Calculated properties

We ran DFT-PBEsol on Ca₈ZnAg₃ [P422] and found that its calculated band gap is 0.00 eV.